crystal; space group; method; result
Au₂Nb₂Ta; I4/mmm; r²SCAN; "cell volume 176.6 Å³; number of atoms in the cell 10"
V₅Ti; P-3m1; BEEF-vdW; "cell volume 84.16 Å³; number of atoms in the cell 6"
carbon dioxide; Cc; MACE-MPA-0 (machine-learned potential); "cell volume 199.8 Å³; number of atoms in the cell 24; volume per atom 8.325 Å³"
W₂Hf₂BaK₃O₁₂; P-4m2; r²SCAN+rVV10; "cell volume 261.2 Å³; number of formula units Z 1"
Ca₂BaP₂; P-3m1; rev-vdW-DF2; "cell volume 154.4 Å³; number of atoms in the cell 5"
rhombohedral Sb; R-3m; PBEsol; "cell volume (hexagonal axes) 179.2 Å³; number of atoms in the cell 6"
Al₆NiFe₅; Cmmm; r²SCAN; cell volume (24 atoms) 301.9 Å³
cubic Laves phase Pt₂Sr; -; PBE; cell volume (24 atoms) 490.8 Å³
In2Se; Cmcm; PBEsol; "cell volume 310.7 Å³; number of formula units Z 4; volume per atom 25.89 Å³"
Ca2Li5Al2; P4/mmm; LDA; cell volume (Z = 1) 191.9 Å³
AuPt₄U; F-43m; PET-OMat-S (machine-learned potential); "cell volume 427.7 Å³; number of atoms in the cell 24"
Ni₂Cu₂PdSc; Imm2; PET-OMat-S (machine-learned potential); "cell volume (12 atoms) 159.7 Å³; volume per atom 13.31 Å³"
NpSb3S6; P21/m; r²SCAN+rVV10; "cell volume (Z = 2) 496.4 Å³; volume per atom 24.82 Å³"
CePO4; P21/c; vdW-DF3-opt2; "cell volume 300.2 Å³; number of atoms in the cell 24"
CuNaSe; P6₃mc; r²SCAN; cell volume (6 atoms) 135.4 Å³
In₃PtRh₂Mg₃; P-62m; MS2; "cell volume 156.9 Å³; number of atoms in the cell 9"
hexagonal diplatinum silicide; -; PBEsol; cell volume (9 atoms) 129.3 Å³
C10H6As4Se4; Fmmm; r²SCAN+D3(BJ); cell volume (96 atoms) 1662 Å³
SnZn₂SiAs₄; I-42m; LDA; "cell volume 361.0 Å³; number of formula units Z 2"
In₄Pd₅Ti; P4/mmm; r²SCAN; cell volume (Z = 1) 171.3 Å³
NiBe; R-3m; SevenNet-0 (machine-learned potential); "cell volume (hexagonal axes) 53.02 Å³; number of formula units Z 3"
PtTaS₄; P2/m; r²SCAN+D3(BJ); "cell volume 119.3 Å³; number of atoms in the cell 6"
TeAsI; P3m1; PET-MAD-S 1.6+D3(BJ) (machine-learned potential); "cell volume 96.05 Å³; number of formula units Z 1"
CH3N3O2S; P-1; r²SCAN+D3(BJ); "cell volume (Z = 2) 222.1 Å³; volume per atom 11.11 Å³"